r²SCAN run on LiCa3Mg5P5S in P3m1, gap: G0W0, wavelength: 589, thickness: 500 finished: calculated Kane energy of the transition across the least direct gap = 0.00 eV